With r²SCAN+rVV10, we obtain for rhombohedral In$_{2}$PbTlBr$_{6}$ in R3, #146 an energy above the ground-state hull of 113 meV/atom, a cohesive energy of the solid of 2.80 eV/atom, a DOS(E$_{F}$) of 0.14 per eV per atom, a band-structure Sommerfeld coefficient γ$_{band}$ of 3.3 mJ/(mol K²), a density ρ of 5.11 g cm⁻³ and a heat of formation with spin-orbit effects included of -0.785 eV/atom.

Calculations on tetragonal Ru$_{2}$ThGe$_{2}$ in I4/mmm, #139 with r²SCAN+DMFT at 600 K with a fixed double counting yield a magnetic-ion share of the DMFT DOS at the gap edge where that share is smaller (0 if gapless or if a wide band sets the gap) of 0.00 % and an electronic heat capacity coefficient by DMFT of 4.80 mJ/(mol K²).

Calculations on Y2Ag3AuAl4 in P-4m2 with r2SCAN yield an energy above the ground-state hull of 66 meV/atom, a cohesive energy of the solid of 3.90 eV/atom, a DOS(E$_{F}$) of 0.46 per eV per atom, a band-structure Sommerfeld coefficient γ$_{band}$ of 10.7 mJ/(mol K²), a density ρ of 6.79 g cm⁻³ and a heat of formation with spin-orbit effects included of -0.450 eV/atom.

Calculations on tetragonal InZn$_{2}$AgTe$_{4}$ in I-42m, #121 with a learned potential, harmonic, at constant volume, without any electrons' part, on a structure that the potential relaxed and DFT didn't yield a harmonic phonon heat capacity at 298 K calculated with a machine-learned potential of 192.8 J/(mol K).

Calculations on orthorhombic Al$_{4}$RhSr in Pmma, #51 with r2SCAN yield an energy above the ground-state hull of 3 meV/atom, a cohesive energy of the solid of 4.21 eV/atom, a DOS(E$_{F}$) of 0.27 per eV per atom, a band-structure Sommerfeld coefficient γ$_{band}$ of 3.90 mJ/(mol K²) and a density ρ of 4.18 g cm⁻³.

Calculations on tetragonal Bi$_{2}$InZr$_{2}$ in P4/mbm, #127 with r²SCAN+rVV10 yield an energy above the ground-state hull of 105 meV/atom, a cohesive energy of the solid of 4.28 eV/atom, a DOS(E$_{F}$) of 0.55 per eV per atom, a band-structure Sommerfeld coefficient γ$_{band}$ of 6.45 mJ/(mol K²), a density ρ of 9.45 g cm⁻³ and a heat of formation with spin-orbit effects included of -0.322 eV/atom.

Calculations on amorphous Sb$_{3}$Se$_{7}$ with r²SCAN+rVV10 yield a S$_{vib}$ at T = 300 K of 5.41 k_B per atom and a zero-point energy of 22.2 meV/atom.

With PBEsol+DMFT, we obtain for orthorhombic PtCoRhTa in Pmmm, #47 (-0.5% uniaxial strain along [001]) an electronic specific heat coefficient C$_{el}$/T of 12.804 mJ/(mol K²).

With r²SCAN+U, we obtain for cubic perovskite strontium nickelate (SrNiO3) an entropy of lattice vibrations at 50 K of 8.5 J/(mol K), an entropy of lattice vibrations at 100 K of 35.5 J/(mol K), an entropy of lattice vibrations at 200 K of 89.0 J/(mol K), an entropy of lattice vibrations at 298 K of 129.5 J/(mol K), an entropy of lattice vibrations at 600 K of 210.5 J/(mol K) and an entropy of lattice vibrations at 1000 K of 272.5 J/(mol K).

With r2SCAN, we obtain for ZrNbAl2 in Pnma an energy above the ground-state hull of 111 meV/atom, a cohesive energy of the solid of 5.22 eV/atom, a DOS(E$_{F}$) of 0.45 per eV per atom, a band-structure Sommerfeld coefficient γ$_{band}$ of 4.20 mJ/(mol K²) and a density ρ of 5.37 g cm⁻³.

Calculations on Ti2N2S in P-3m1 with PET-OMAD-S (machine-learned potential) yield a lowest ω$_{opt}$(Γ) (< 0 if imaginary) of 176.7 1/cm, a direction-averaged CLTE at 300 K of 7.777 ×10⁻⁶ K⁻¹, a basal-plane linear expansion coefficient α$_{⊥}$ at 300 K of 4.116 ×10⁻⁶ K⁻¹, a linear thermal expansion coefficient parallel to the c axis at 300 K of 15.10 ×10⁻⁶ K⁻¹, a Grüneisen γ(300 K) of 1.546 and a constant-pressure heat capacity at 300 K of 95.70 J/(mol K).

Calculations on monoclinic Yb$_{3}$Li$_{4}$Ge$_{2}$N$_{6}$ in C2/m, #12 with r2SCAN yield an energy above the ground-state hull of 195 meV/atom, a cohesive energy of the solid of 4.02 eV/atom, a DOS(E$_{F}$) of 0.10 per eV per atom, a band-structure Sommerfeld coefficient γ$_{band}$ of 3.5 mJ/(mol K²), a density ρ of 7.28 g cm⁻³ and a heat of formation with spin-orbit effects included of -0.750 eV/atom.